DFT results

zircon-type HfSiO4, Al–F defect pair (Al_Si–F_O); DFT-r2SCAN; E_b ((Al_Si-F_O)^0 from Al_Si^- + F_O^+, > 0 is attractive) 1.11 eV
monoclinic TlAgV2O6 (thallium silver vanadium oxide) (C2/c), conduction electrons; r2SCAN+SOC (remark: The electrons are so heavy that they may hop rather than move in bands, which the calculation assumes); S at carrier concentration 1e+18 cm⁻³ and T = 600 K -827 μV K⁻¹; S at carrier concentration 1e+19 cm⁻³ and T = 600 K -629 μV K⁻¹; S at carrier concentration 1e+20 cm⁻³ and T = 600 K -430 μV K⁻¹; S at carrier concentration 1e+21 cm⁻³ and T = 600 K -231 μV K⁻¹